Calculations on B19 AuTi (Pmma, No. 51) (ε = +1.5% along [010], all other strain components zero) with PBEsol+DMFT yield a Sommerfeld parameter γ of 16.124 mJ/(mol K²).
With DFT-r2SCAN, we obtain for tetragonal LaNi4Si4 (I4/m, No. 87) an energy above the convex hull of 74 meV atom⁻¹, a cohesive energy per atom of 5.16 eV per atom, an electronic DOS g(E_F) of 0.40 per eV per atom, a bare linear specific-heat coefficient γ_b of 8.46 mJ/(mol K²) and a density of 6.08 g/cc.
Calculations on Mg2Ni5ZnB2 (P4/mbm) with DFT-r2SCAN yield an energy above the convex hull of 0.0 meV atom⁻¹, a cohesive energy per atom of 4.39 eV per atom, an electronic DOS g(E_F) of 0.42 per eV per atom, a bare linear specific-heat coefficient γ_b of 9.9 mJ/(mol K²) and a density of 6.57 g/cc.
With r2SCAN+rVV10, we obtain for a-Al0.71Hf0.29O1.65 (remark: a learned potential made the glass) a vibrational entropy at 300 K of 1.86 k_B per atom and a ZPVE of 83.2 meV atom⁻¹.
Calculations on tetragonal ordered Mg0.2Cd0.8Te (I-4, No. 82) (element: Te) with r2SCAN+rVV10, harmonic yield an ω_upper/ω_lower of the lowest phonon gap (r2SCAN, 1 if none) of 1.54, a vibrational zero-point energy at the r²SCAN level of 21.0 meV atom⁻¹, a harmonic vibrational entropy at 298 K from r2SCAN of 91.4 J/(mol K), a centroid of the Te-projected phonon DOS calculated with r2SCAN of 105 cm^-1, a ⟨F⟩_Te (r²SCAN) of 103 N/m and an RMS displacement of Te along one axis at 0 K (r2SCAN) of 0.0433 Å.
Calculations on hcp platinum (Pt) with DFT-r2SCAN yield an energy above the convex hull of 62 meV atom⁻¹, a cohesive energy per atom of 5.62 eV per atom, an electronic DOS g(E_F) of 1.56 per eV per atom, a bare linear specific-heat coefficient γ_b of 3.69 mJ/(mol K²), a density of 21.02 g/cc and a formation energy with SOC of 0.055 eV per atom. Experimentally, Pt (Fm-3m) has a cohesive energy of 565.7 kJ/mol, or 5.863 eV per atom (enthalpy of atomisation) and a Sommerfeld coefficient of 6.63 mJ/(mol K²) (low-temperature specific heat). Experimentally, Pt (native platinum, Fm-3m) has a density of 21.45 g/cm³.
With PBEsol+DMFT at 600 K with a fixed double counting, we obtain for tetragonal Al9Fe6Ge (P4mm, No. 99) (double counting: fixed, bands: pbesol, kelvin: 600) a magnetic-ion character at the poorer band edge in DMFT, set to 0 if gapless or if a wide band determines the gap of 0.00 % and an electronic heat capacity coefficient by DMFT of 27 mJ/(mol K²).
Calculations on cubic AuHo (Pm-3m, No. 221) with DFT-r2SCAN (remark: 4f levels left out) yield an energy above the convex hull of 36 meV atom⁻¹, an electronic DOS g(E_F) of 0.46 per eV per atom, a bare linear specific-heat coefficient γ_b of 2.18 mJ/(mol K²), a density of 13.4 g/cc and a formation energy with SOC of -0.963 eV per atom.
Calculations on antiperovskite Cr3NPt with PBEsol+DMFT (remark: not the ground state) yield a Sommerfeld parameter γ of 35.800 mJ/(mol K²).
With r2SCAN+U, we obtain for orthorhombic AgCd2CoF8 (Cmmm, No. 65) an energy above the convex hull of 40 meV atom⁻¹, an electronic DOS g(E_F) of 0.10 per eV per atom, a bare linear specific-heat coefficient γ_b of 2.9 mJ/(mol K²) and a density of 5.32 g/cc.
Calculations on NF3 (P213) with a learned potential, harmonic, on a structure that the potential relaxed and DFT didn't yield an upper-to-lower edge frequency ratio of the lowest phonon band gap (machine-learning potential, 1 if no gap) of 6.81, a ZPE (MLIP) of 74.5 meV atom⁻¹ and a vibrational entropy at 298 K from a machine-learning potential of 140.4 J/(mol K).
With PBEsol+DMFT, we obtain for γ-MoNi3 a Sommerfeld parameter γ of 10.232 mJ/(mol K²).
Calculations on La2Fe25P12 (Pbam) with DFT-r2SCAN yield an energy above the convex hull of 44 meV atom⁻¹, a cohesive energy per atom of 4.64 eV per atom, an electronic DOS g(E_F) of 0.47 per eV per atom, a bare linear specific-heat coefficient γ_b of 42.9 mJ/(mol K²) and a density of 6.95 g/cc.
With PBEsol+DMFT, we obtain for L12 Ir3V a Sommerfeld parameter γ of 5.320 mJ/(mol K²).
Calculations on orthorhombic As3Fe2Zr4 (Amm2, No. 38) with PBEsol+DMFT yield a Sommerfeld parameter γ of 90.00 mJ/(mol K²).
With PBEsol+DMFT, we obtain for tetragonal Co2NiPt (P4/mmm, No. 123) a Sommerfeld parameter γ of 100.36 mJ/(mol K²).
With DFT-r2SCAN, we obtain for rhombohedral Ba6Ga5O (R-3c, No. 167) a C_V,m at 50 K of 163 J/(mol K), a C_V,m at 100 K of 246 J/(mol K), a C_V,m at 200 K of 283 J/(mol K), a C_V,m at 298 K of 292 J/(mol K), a C_V,m at 600 K of 298 J/(mol K) and a C_V,m at 1000 K of 299 J/(mol K).
With DFT-r2SCAN, we obtain for cubic Ag3CaCs4F12 (Im-3m, No. 229) an energy above the convex hull of 30 meV atom⁻¹, a cohesive energy per atom of 3.67 eV per atom, an electronic DOS g(E_F) of 0.13 per eV per atom, a bare linear specific-heat coefficient γ_b of 6.2 mJ/(mol K²) and a density of 5.27 g/cc.
Calculations on tetragonal BMgPd2Pt (P4/mmm, No. 123) with DFT-r2SCAN yield an energy above the convex hull of 80 meV atom⁻¹, a cohesive energy per atom of 4.86 eV per atom, an electronic DOS g(E_F) of 0.50 per eV per atom, a bare linear specific-heat coefficient γ_b of 5.90 mJ/(mol K²), a density of 10.19 g/cc and a formation energy with SOC of -0.492 eV per atom.
With r2SCAN+rVV10, we obtain for tetragonal ScSnTe (P4/nmm, No. 129) an energy above the convex hull of 83 meV atom⁻¹, a cohesive energy per atom of 4.29 eV per atom, an electronic DOS g(E_F) of 0.47 per eV per atom, a bare linear specific-heat coefficient γ_b of 3.30 mJ/(mol K²), a density of 6.47 g/cc and a formation energy with SOC of -0.895 eV per atom.
With PBEsol+DMFT, we obtain for tetragonal Co5NbTi4 (P4/mmm, No. 123) ((100)-plane biaxial strain: -0.8%) a Sommerfeld parameter γ of 48.15 mJ/(mol K²).
Calculations on a-In0.89Si0.11O1.55 with r2SCAN+rVV10 (remark: a learned potential made the glass) yield a vibrational entropy at 300 K of 2.61 k_B per atom and a ZPVE of 65.1 meV atom⁻¹.
With DFT-r2SCAN, we obtain for monoclinic Al7Ca3Pt4 (C2/m, No. 12) an energy above the convex hull of 48 meV atom⁻¹, a cohesive energy per atom of 4.79 eV per atom, an electronic DOS g(E_F) of 0.36 per eV per atom, a bare linear specific-heat coefficient γ_b of 11.8 mJ/(mol K²), a density of 7.00 g/cc and a formation energy with SOC of -0.916 eV per atom.
Calculations on Zr2Ru5Si2Sb (P4/mbm) with DFT-r2SCAN yield an energy above the convex hull of 16 meV atom⁻¹, a cohesive energy per atom of 6.18 eV per atom, an electronic DOS g(E_F) of 0.32 per eV per atom, a bare linear specific-heat coefficient γ_b of 7.6 mJ/(mol K²), a density of 9.20 g/cc and a formation energy with SOC of -0.698 eV per atom.
Calculations on tetragonal Al3SrZn (I4mm, No. 107) with DFT-r2SCAN yield an energy above the convex hull of 0.0 meV atom⁻¹, a cohesive energy per atom of 3.13 eV per atom, an electronic DOS g(E_F) of 0.24 per eV per atom, a bare linear specific-heat coefficient γ_b of 2.90 mJ/(mol K²) and a density of 3.70 g/cc.
Calculations on monoclinic B7Co12Mg2 (Pm, No. 6) with DFT-r2SCAN yield an energy above the convex hull of 107 meV atom⁻¹, a cohesive energy per atom of 5.02 eV per atom, an electronic DOS g(E_F) of 0.57 per eV per atom, a bare linear specific-heat coefficient γ_b of 28.4 mJ/(mol K²) and a density of 7.02 g/cc.
Calculations on a-Al0.4Hf0.3Si0.3O1.8 with r2SCAN+rVV10 (remark: a learned potential made the glass) yield a vibrational entropy at 300 K of 1.91 k_B per atom and a ZPVE of 87.8 meV atom⁻¹.
Calculations on monoclinic CoInLa2O6 (P21/c, No. 14) with r2SCAN+U yield a C_V,m at 50 K of 34 J/(mol K), a C_V,m at 100 K of 88 J/(mol K), a C_V,m at 200 K of 164 J/(mol K), a C_V,m at 298 K of 200 J/(mol K), a C_V,m at 600 K of 235 J/(mol K) and a C_V,m at 1000 K of 244 J/(mol K).
Calculations on Ag6SiO4(SeO4) (I41/amd) with DFT-r2SCAN yield a C_V,m at 50 K of 112 J/(mol K), a C_V,m at 100 K of 194 J/(mol K), a C_V,m at 200 K of 275 J/(mol K), a C_V,m at 298 K of 318 J/(mol K), a C_V,m at 600 K of 371 J/(mol K) and a C_V,m at 1000 K of 389 J/(mol K).
With DFT-r2SCAN, we obtain for hexagonal Cu6Hf2Mg (P6/mmm, No. 191) an energy above the convex hull of 103 meV atom⁻¹, a cohesive energy per atom of 4.26 eV per atom, an electronic DOS g(E_F) of 0.57 per eV per atom, a bare linear specific-heat coefficient γ_b of 12.06 mJ/(mol K²), a density of 9.54 g/cc and a formation energy with SOC of -0.060 eV per atom.
With DFT-r2SCAN, we obtain for monoclinic CFeMn2 (P21/c, No. 14) an energy above the convex hull of 121 meV atom⁻¹, a cohesive energy per atom of 4.62 eV per atom, an electronic DOS g(E_F) of 0.49 per eV per atom, a bare linear specific-heat coefficient γ_b of 4.64 mJ/(mol K²) and a density of 7.16 g/cc.
Calculations on orthorhombic Co2GaNiY4 (Pmm2, No. 25) with PBEsol+DMFT yield a Sommerfeld parameter γ of 15.656 mJ/(mol K²).